Calculated properties

RbLi2InBr5Cl in P1, at 1 GPa; r²SCAN; lowest optical phonon at the zone centre (negative if imaginary): 43.39 cm⁻¹; mean electronic relative permittivity: 2.900; long-wavelength refractive index (mean over directions): 1.703
Mo2C(010) [Pbcn] on Mg(10-10) [P63/mmc]; r2SCAN+rVV10; work of separation: 3.08 J/m²; shortest distance across: 2.10 Å
MgHg2CdS4 in I-42m; GW (G₀W₀@r2SCAN); calculated band gap: 1.93 eV
Ba2BiTeO6 in Fm-3m; r²SCAN; unscreened plasma energy of free electrons: 3.21 eV; lowest plasmon: 1.30 eV; interband onset: 2.07 eV; width of clear window above plasmon: 0.76 eV; sunlight absorbed by an opaque piece: 68 %; daylight through a 10 nm film: 71 %
AlGeTe3 in R-3; r2SCAN+rVV10; volume: 29.5 Å³/atom
LiSrLa3ZnSb2O12 in P1, O-site vacancy (VO); the study of a defect in HSE06 (with r2SCAN's lattice and size correction); defect's donor level by HSE06, below the conduction-band bottom: 2.49 eV; distance of the anion vacancy's deepest level from a band edge, by HSE06: 2.49 eV
In0.5Al0.3125Ga0.1875As/Al0.0625Ga0.9375As0.5Sb0.5 on InP(001); HSE06+SOC; electron barrier from the first layer into the second: 0.262 eV; hole barrier from the first layer into the second: -0.551 eV; calculated first layer's gap: 1.11 eV; calculated second layer's gap: 0.824 eV
V2Se9 in C2/c; r2SCAN+rVV10 shifted to the HSE06 gap; calculated onset above band gap: 0.18 eV; onset of direct absorption at 10 per μm: 2.25 eV; direct absorption at 589 nm: 3.9 per μm; efficiency of an ideal solar cell 0.5 μm thick by direct absorption: 23.4 %
manganese chromate (MnCrO4) in Cmcm; GW (G₀W₀@r2SCAN); distance between the two spins' valence tops: 2.53 eV; quasiparticle weight at valence top: 0.67; quasiparticle weight at conduction bottom: 0.65
Pd2PtAg in R-3m; r²SCAN; site moments (Pd): 0.23 μB; site moments (Pt): 0.28 μB
calcium hydroxide (Ca(OH)2) in P-3m1; HSE06; calculated layer band gap: 5.20 eV
SiO2 in P21/c, holes; r2SCAN+SOC; highest power factor over relaxation time (300 K): 8.1 ×10¹⁰ W/(m K² s); highest power factor over relaxation time (600 K): 18 ×10¹⁰ W/(m K² s); highest power factor over relaxation time (900 K): 21 ×10¹⁰ W/(m K² s)